DFT results

Task: estimate the r2SCAN+U+rVV10 result for trigonal Cl3Mo [P-31c].
Answer: energy above the ground-state hull 0.0 meV atom⁻¹ and crystallographic density Dx 3.46 g/cm^3
Experiment gives Cl3Mo (phase not stated) a density of 3.74 g/cm³.

Task: estimate the r2SCAN with HSE06 band edges result for H at an interstitial site (H_i) in tetragonal F4La2S2Sr [I4/mmm] (in the growth that favours it most).
Answer: formation energy with the Fermi level at midgap 1.21 eV

Q: What does r2SCAN give for tetragonal Ag3GaSr [I4mm]?
A: The absolute value of the nuclear quadrupole coupling constant of gallium is 3.88 MHz and the highest Ga NQR frequency is 1.94 MHz.

Task: estimate the r2SCAN result for monoclinic Mo2Pt3Rh3 [Pm].
Answer: shear modulus 102 GPa, Young's modulus E 274 GPa, Poisson's coefficient ν 0.34, crystallographic density Dx 15.4 g/cm^3, bulk modulus 290 GPa and universal anisotropy factor AU 0.23

Q: What does r2SCAN give for Sr2NiSi2 [C2/m]?
A: The second-order elastic constant C55 is 30.7 GPa, the second-order elastic constant C66 is 19.7 GPa, the second-order elastic constant C15 is 6.7 GPa, the second-order elastic constant C25 is 9.6 GPa and the second-order elastic constant C35 is -15.4 GPa.

Task: estimate the r2SCAN result for trigonal CTaW [P3m1].
Answer: unscreened plasma frequency 5.84 eV, Fermi-surface rms average of vF 7.28 ×10⁵ m/s, electrical resistivity times electron MFP 11.0 ×10⁻¹⁶ Ω m², lowest free-carrier plasma energy 5.62 eV, maximum plasma frequency 6.27 eV and resistivity–mean free path product along the best axis 9.91 ×10⁻¹⁶ Ω m²

Task: estimate the HSE06 result for monoclinic Al4As7GaIn3Sb [Pm] (+3.6% biaxial strain in the (100) plane, other dimensions held).
Answer: computed smallest valence-to-conduction band gap at the same k-point 0.521 eV, E_strain 28.89 meV atom⁻¹ and ⟨σ∥⟩ (tension positive) 4.713 GPa

Q: What does r2SCAN give for Sc2Pt2In3Al [Cm]?
A: The spectral extent of optical hyperbolicity is 0.00 eV and the mean imaginary dielectric constant ε₂ due to interband transitions at wavelengths of 800 to 2500 nm is 30.

Task: estimate the r2SCAN result for hexagonal B6Ta2Zr(0001) [P6/mmm].
Answer: E_surf 3.0 J/m2

Q: What does r2SCAN give for tetragonal Mn2PrSi2 [I4/mmm]?
A: The Pr 5d electron count per atom (filled states) is 2.4, the band center ε_5d − EF of occupied Pr states is -2.91 eV, the Mn 3d electron count per atom (filled states) is 5.6, the band center ε_3d − EF of occupied Mn states is -3.20 eV, the Si 3p electron count per atom (filled states) is 3.2 and the band center ε_3p − EF of occupied Si states is -3.29 eV.

Task: estimate the r2SCAN result for orthorhombic AgInO4Pd [Imma].
Answer: √⟨u²⟩ per Cartesian component for Ag at 298 K 0.111 Å, √⟨u²⟩ per Cartesian component for Pd at 298 K 0.065 Å, √⟨u²⟩ per Cartesian component for In at 298 K 0.081 Å and √⟨u²⟩ per Cartesian component for O at 298 K 0.083 Å

Q: What does r2SCAN+U + SOC give for holes in YCoO3 [Pnma] (remark: The holes are so heavy that they may hop rather than move in bands, which the calculation assumes)?
A: The Seebeck coefficient at 900 K and a carrier concentration of 1e+18 cm⁻³ is 923 μV K⁻¹, the Seebeck coefficient at 900 K and a carrier concentration of 1e+19 cm⁻³ is 727 μV K⁻¹, the Seebeck coefficient at 900 K and a carrier concentration of 1e+20 cm⁻³ is 528 μV K⁻¹ and the Seebeck coefficient at 900 K and a carrier concentration of 1e+21 cm⁻³ is 330 μV K⁻¹.

Task: estimate the HSE06 result for cubic AlBaH6Rb [F-43m].
Answer: computed smallest direct gap 4.19 eV and computed band gap with SOC 3.94 eV

Task: estimate the r2SCAN result for Ba2Sr3Ge4 [P21/c].
Answer: shortest Ge–Ge distance 2.49 Å, dNN(Sr–Ge) 3.23 Å and dNN(Ba–Ge) 3.40 Å

Q: What does r2SCAN give for Al8O5(BO4)(BO3)3 [C2/m]?
A: The energy above the ground-state hull is 0.0 meV atom⁻¹, the cohesive energy is 6.57 eV per atom and the crystallographic density Dx is 2.96 g/cm^3.

Task: estimate the r2SCAN result for tetragonal Nb2RuZr2 [I4/mmm].
Answer: shear modulus 55.9 GPa, Young's modulus E 150 GPa, Poisson's coefficient ν 0.34, crystallographic density Dx 8.38 g/cm^3, bulk modulus 154 GPa and universal anisotropy factor AU 0.34

Task: estimate the r2SCAN result for Fe5Al8 [I-43m].
Answer: volume 13 A^3/atom

Q: What does strained cells' levels (r2SCAN, without spin-orbit coupling) give for monoclinic AgAsCuP3 [P2_1/c] (temperature: 600, bands: hse06, carriers: holes, doping: 19)?
A: The hole deformation potential Ξh is 2.2 eV.

Q: What does r2SCAN+rVV10 give for hexagonal BaBiPt [P-6m2]?
A: The PDOS(EF) of barium 5d orbitals per eV per atom of Ba is 0.41, the PDOS(EF) of platinum 5d orbitals per eV per atom of Pt is 0.63, the PDOS(EF) of bismuth 6s orbitals per eV per atom of Bi is 0.028 and the PDOS(EF) of bismuth 6p orbitals per eV per atom of Bi is 1.06.

Q: What does r2SCAN+rVV10 give for monoclinic C12H10CoN2O6 [C2/c]?
A: The shear modulus is 13.9 GPa, the Young's modulus E is 35.7 GPa, the Poisson's coefficient ν is 0.29, the crystallographic density Dx is 2.04 g/cm^3, the bulk modulus is 22.1 GPa and the universal anisotropy factor AU is 3.6.

Task: estimate the r2SCAN+rVV10 with HSE06 band edges result for P-site Se (Se_P) in orthorhombic BaP4Te2 [Pnma] (site 4c at 0.1 0.25 0.67) (remark: further charges may be stable).
Answer: emission linewidth at 300 K for hole capture by the -1 charge state 0.31 eV

Q: What does r2SCAN+rVV10 give for melt-quenched amorphous titanium niobium gallium zirconium oxide (Nb/(Ti+Nb+Ga+Zr) = 0.17, Ga/(Ti+Nb+Ga+Zr) = 0.09, Zr/(Ti+Nb+Ga+Zr) = 0.07) (remark: a learned potential made the glass; this method failed its lab check; its conductivities tend to be low)?
A: The 100 K thermal conductivity by the Allen-Feldman (AF) method is 0.493 W/(m K), the 150 K thermal conductivity by the Allen-Feldman (AF) method is 0.718 W/(m K), the 200 K thermal conductivity by the Allen-Feldman (AF) method is 0.883 W/(m K), the 250 K thermal conductivity by the Allen-Feldman (AF) method is 1.00 W/(m K), the 400 K thermal conductivity by the Allen-Feldman (AF) method is 1.19 W/(m K) and the 500 K thermal conductivity by the Allen-Feldman (AF) method is 1.25 W/(m K).

Task: estimate the r2SCAN result for hexagonal In11Sn [P6/mmm].
Answer: crystallographic density Dx 7.18 g/cm^3, cohesive energy 2.44 eV per atom and density of states at the Fermi level 0.46 per eV per atom

Q: What does r2SCAN+rVV10 with HSE06 band edges give for a film of rhombohedral NiBr2 (0001) on t-HfO2 (101)?
A: The valence-band edge of the film above that of the substrate is 0.71 eV and the conduction-band edge of the film above that of the substrate is -2.31 eV.

Q: What does r2SCAN give for Sr3VO4N [P21/c]?
A: The shear modulus is 44 GPa and the Young's modulus E is 106 GPa.

Q: What does r2SCAN give for hexagonal CoS [P6_3/m]?
A: The bulk modulus B is 26 GPa.

Q: What does r2SCAN+rVV10 give for orthorhombic Cl5CuK3 [Ibam]?
A: The magnetic polarization J is 0.049 T.

Task: estimate the PET-OMat-S (machine-learned potential) result for rhombohedral GeMo3Nb3Pb [R3] (+3% uniaxial strain along [0001]).
Answer: E_strain 8.302 meV atom⁻¹ and longitudinal stress in uniaxial tension (+) or compression (−) 5.218 GPa

Q: What does r2SCAN give for orthorhombic Co5La2Si4 [Fmmm]?
A: The d(log moment)/d(log volume) is 1.58 and the bulk modulus is 124 GPa.

Task: estimate the r2SCAN result for orthorhombic N4ThY3 [Cmmm].
Answer: shear modulus 113 GPa and Young's modulus E 277 GPa

Task: estimate the MS1 result for tetragonal PtTa4 [I4/m].
Answer: density of states N(E) averaged over approximately EF ± 0.4 eV 0.742 states/eV per atom

Task: estimate the r2SCAN result for Cu2MnGaSe4 [I-42m] (at 300 K) (remark: metallic, and in good metals electrons carry most of the heat; the lattice part leaves out scattering by electrons, so may be too high).
Answer: lattice thermal conductivity κL 7.6 W/(m K), lattice thermal conductivity without isotope scattering 7.6 W/(m K), lattice thermal conductivity at a grain size of 100 nm 3.6 W/(m K), phonon thermal diffusivity Dph 4.2 mm²/s, CV per unit volume 1.78 MJ/(m³ K) and heat-capacity-weighted anharmonic linewidth (% of frequency) 1.5